First-principles data

Task: estimate the r2SCAN result for YRhAuAg [Pmmm, orthorhombic].
Answer: a-axis lattice constant 3.995 Å, lattice parameter b 4.106 Å, lattice constant c 4.425 Å, mass density 11.36 g cm⁻³ and average nearest-neighbor distance 2.865 Å

Q: What does r2SCAN+U+rVV10 give for TlCu₃Br₈ [Pm, monoclinic]?
A: The net magnetization is 0.058 T and the spin polarization P at the Fermi energy is -71 %.

Task: estimate the HSE06 result for Rb₂GeSb₂ [Ibam, orthorhombic].
Answer: incompressibility 16 GPa

Task: estimate the r2SCAN+rVV10 result for C₉H₇FO₂S [P-1, triclinic].
Answer: E_hull 367 meV atom⁻¹, cohesive energy 4.94 eV atom⁻¹ and mass density 1.61 g cm⁻³

Q: What does PBEsol give for MgPtIn [F-43m]?
A: The single-crystal elastic constant C44 is 23.20 GPa, the Hill-averaged Poisson ratio is 0.381, the polycrystalline P-wave velocity is 3.758 km/s, the transverse acoustic velocity vT in polycrystalline form is 1.650 km/s and the ΘD (elastic) is 201.8 K.

Task: estimate the r2SCAN result for open-framework silicon (Si24).
Answer: rms atomic displacement of silicon per Cartesian direction at 298 K 0.080 Å

Q: What does r2SCAN+rVV10 give for the (11-20) surface of GaAl3PSb3 [R3m] (10.6 Å film)?
A: The surface formation energy is 0.7 J m-2.

Task: estimate the r2SCAN result for NbSbO₅ [C2/c, monoclinic].
Answer: Nb rms displacement from equilibrium along a, ⟨u_a²⟩^(1/2), at 298 K 0.057 Å, Nb rms displacement from equilibrium along b, ⟨u_b²⟩^(1/2), at 298 K 0.078 Å, rms thermal displacement of Nb atoms parallel to c at 298 K 0.087 Å, Sb rms displacement from equilibrium along a, ⟨u_a²⟩^(1/2), at 298 K 0.047 Å, Sb rms displacement from equilibrium along b, ⟨u_b²⟩^(1/2), at 298 K 0.059 Å and rms thermal displacement of Sb atoms parallel to c at 298 K 0.053 Å

Q: What does r2SCAN+U give for the (001) surface plane of Y₂CoF₈ [C2/m, monoclinic] (terminated by half a plane of Co, with F beneath)?
A: The outward displacement of the outermost Co atoms relative to the slab centre is -1.11 Å.

Task: estimate the r2SCAN result for NbCrGe [P-62m, hexagonal].
Answer: niobium 4d occupation number per atom 4.3, centroid of the occupied Nb 4d PDOS (EF = 0) -2.44 eV, chromium 3d occupation number per atom 5.0, centroid of the occupied Cr 3d PDOS (EF = 0) -2.13 eV, germanium 4s occupation number per atom 1.3 and centroid of the occupied Ge 4s PDOS (EF = 0) -9.77 eV

Task: estimate the r2SCAN+rVV10 result for a vertical BiOBr/MoTe₂ heterostructure of monolayers.
Answer: E_bind 13.6 meV/Å^2, vdW gap width 3.70 Å and interface dipole barrier -0.0196 eV

Q: What does r2SCAN+rVV10 with HSE06 band edges give for the cubic MgS(100)/orthorhombic Ca₂Ge(001) interface?
A: The VBM of MgS relative to Ca₂Ge is -3.02 eV and the CBM of MgS relative to Ca₂Ge is 0.124 eV.